- W₂MoSe₆ (P6̄m2, No. 187): r2SCAN + spin-orbit coupling conduction spin splitting 55 meV